- Fe$_2$BP$_3$O$_{12}$ [No. 176]: r2SCAN+U K$_0$ 74 GPa
- Ce$_3$Ir$_2$B$_2$N$_3$ [No. 139]: r²SCAN B quadrupolar asymmetry parameter η$_Q$ 0.00
- Sr4Tl2N [I41/amd]: r²SCAN mean atomic volume 30.0 Å³ per atom
- LiVOF4 [P21/c]: r2SCAN shifted to the HSE06 gap long-wavelength index of refraction 1.71, high-frequency relative permittivity 2.94, real refractive index (589 nm) 1.75, Δn (long-wavelength limit) 0.121, optical birefringence at 589 nm 0.130, Abbe number 33
- BaNiGa$_3$ [No. 63]: r²SCAN bare Drude plasma energy 4.01 eV, smallest principal Drude plasma energy ħω_p 3.53 eV, lowest plasmon energy ħω_pl 11.79 eV, −ε$_1$/ε$_2$ at 633 nm 0.58, total solar absorptance of an opaque surface 36 %, T$_{lum}$ (film thickness 10 nm) 34 %
- Y$_3$ZrAg$_2$ [No. 123]: r²SCAN average QTAIM atomic volume of Y 18.4 Å³, average QTAIM atomic volume of Zr 35.5 Å³, average QTAIM atomic volume of Ag 30.3 Å³
- Ti$_2$NbZn$_6$ [No. 191]: r²SCAN C11 250 GPa, C12 71.2 GPa, C13 71.4 GPa, C33 205 GPa, C44 87.2 GPa
- YSc$_4$ [No. 139]: r²SCAN Y 4d electron count per atom (filled states) 2.3, centroid of the occupied Y 4d PDOS (E$_F$ = 0) -0.94 eV, Sc 3d electron count per atom (filled states) 1.8, centroid of the occupied Sc 3d PDOS (E$_F$ = 0) -0.87 eV
- Ba5Pt2Au2 [Cmce]: r²SCAN net magnetization 0.00 Bohr magnetons per atom
- KPb$_2$YBr$_8$ [No. 10]: r2SCAN+rVV10 shifted to the HSE06 gap photon energy at which the direct absorption coefficient reaches 1 μm⁻¹ 4.12 eV, calculated onset energy in excess of the band gap E$_g$ 0.21 eV, photon energy at which the direct absorption coefficient reaches 10 μm⁻¹ 4.36 eV, absorption coefficient at 589 nm from direct transitions 0.00 per μm, maximum theoretical PV efficiency for a 0.5-micrometer-thick absorber (direct absorption only) 0.0 %
- HgCd$_7$Al$_8$Sb$_8$Te$_8$ [No. 1]: HSEsol net magnetization 0.00 Bohr magnetons per atom
- Ba$_3$Au$_3$In [No. 12]: r²SCAN In 5p electron count per atom (filled states) 2.5, centroid of the occupied In 5p PDOS (E$_F$ = 0) -2.22 eV
- Tl$_2$Cu$_2$MnBr$_6$ [No. 12]: r2SCAN+U+rVV10 average QTAIM atomic volume of Tl 32.3 Å³, average QTAIM atomic volume of Cu 15.2 Å³, average QTAIM atomic volume of Mn 12.1 Å³, average QTAIM atomic volume of Br 33.3 Å³
- CrThS3 [Pnma]: r²SCAN hole effective mass along the b axis 4.6 mₑ, c-axis hole mass m$_h$,c 6.2 mₑ, a-axis hole effective mass 7.7 mₑ
- CoThCl6 [C2/c]: r2SCAN+U+rVV10 (remark: the magnetic order is undecided) largest local moment 2.67 Bohr magnetons, magnetization 0.18 T, energy of the lowest non-ferromagnetic order relative to the ferromagnetic state 0.0 meV per magnetic atom
- C$_{17}$H$_{17}$N$_3$Zn [No. 15]: r2SCAN+rVV10 mean atomic volume 9.3 Å³ per atom
- Ba2GeSb4S10 [P42/mbc], Sb on Ge's site: r2SCAN+rVV10 with HSE06 band edges ZPL position for hole capture by a center of charge -1 1.05 eV, relaxation energy for hole capture in charge state -1 0.50 eV, ⟨ħω⟩ (h⁺ capture, initial q = -1) 25 meV, Huang–Rhys factor S (lower bound, hole capture, q = -1) 20.0, classical energy barrier for hole capture by multiphonon emission at charge -1 0.15 eV, free-to-bound emission peak (radiative hole capture, initial q = -1) 0.55 eV
- FeSb$_4$O$_{12}$ [No. 1]: r2SCAN+U Pugh's ductility index (B/G) 1.54, longitudinal speed of sound 6.11 km/s, v$_t$ 3.61 km/s, average sound velocity 3.99 km/s, Θ$_D$ 518 K, minimum lattice thermal conductivity 1.4 W/(m·K)
- SrZn$_2$Sb$_2$ [No. 164], lithium substitutional on strontium: r2SCAN+rVV10 with HSE06 band edges (0/−) level relative to the valence band maximum 0.01 eV, (0/−) level's depth below the conduction band minimum 0.36 eV
- Mg$_2$VBr$_6$ [No. 12]: PET-OMat-S+D3(BJ) (machine-learned potential) (remark: without LO-TO splitting) highest optical phonon frequency at Γ 292 1/cm
- Li$_2$ZnSnS$_3$Se [No. 1]: PET-MAD-S 1.6 (machine-learned potential) K$_0$ 41 GPa
- TiFeRh2 [P4/mmm]: r²SCAN mean imaginary part of the interband dielectric function from 800 to 2500 nm 36
- BaAg$_6$Ge$_2$ [No. 123]: r²SCAN L* value 83, CIE 1976 a* coordinate -6, CIELAB b* 2, CIELAB chroma C* 6
- CsRbNa$_2$Se$_2$ [No. 99]: PBEsol conduction-band effective mass 0.24 mₑ
- C$_8$H$_8$BF$_2$LiN$_2$O$_4$ [No. 11], mobile electrons: HSE06 + SOC (remark: The electrons are so heavy that they may hop rather than move in bands, which the calculation assumes) Seebeck coefficient α for a doping density of 1e+18/cm³ at 600 K -765 μV K⁻¹, Seebeck coefficient α for a doping density of 1e+19/cm³ at 600 K -567 μV K⁻¹, Seebeck coefficient α for a doping density of 1e+20/cm³ at 600 K -368 μV K⁻¹, Seebeck coefficient α for a doping density of 1e+21/cm³ at 600 K -159 μV K⁻¹
- Hf$_{0.7}$B$_{0.3}$O$_{1.59}$N$_{0.18}$/4H-SiC interface: r2SCAN with hybrid band edges (remark: a learned potential made the glass) ΔE$_v$ (hole barrier) 1.70 eV
- hexagonal Li3As(0001) on top of cubic Tl2PtCl6(111): r2SCAN+rVV10 with HSE06 band edges valence band lineup (Li$_3$As measured from Tl$_2$PtCl$_6$) 1.63 eV, conduction band lineup (Li$_3$As measured from Tl$_2$PtCl$_6$) 0.153 eV
- Ta$_4$MnGe [No. 124]: r²SCAN principal EFG component V$_{zz}$ at the Ta site 13.3 ×10²¹ V/m², Ta quadrupolar asymmetry parameter η$_Q$ 0.73, unsigned quadrupole coupling constant (QCC) of Ta 1020 MHz, Ta NQR frequency ν$_{NQR}$ (highest line) 206 MHz, principal EFG component V$_{zz}$ at the Mn site -1.52 ×10²¹ V/m², Mn quadrupolar asymmetry parameter η$_Q$ 0.00
- C10H22N4O8 [P1]: r2SCAN+rVV10 electron effective mass m$_n$* (density of states) 8.9 mₑ, effective density of states in the conduction band at 300 K 6.7e+20 cm⁻³, energy distance from the lowest conduction band to the next 2.60 eV, hole effective mass m$_h$* 46 mₑ, hole DOS effective mass 23 mₑ, effective density of states in the valence band at 300 K 2.7e+21 cm⁻³
- Li$_3$NpAs$_2$ [No. 164]: r²SCAN net magnetization 0.67 Bohr magnetons per atom
- Pd$_6$PtCu$_5$ [No. 10]: r²SCAN optical reflectivity R at 450 nm 57 %, optical reflectivity R at 550 nm 64 %, optical reflectivity R at 633 nm 68 %, optical reflectivity R at 650 nm 69 %
- Na$_4$Y$_2$ScInS$_8$ [No. 12], +3% (100) biaxial strain: r²SCAN mean atomic volume 22.5 Å³ per atom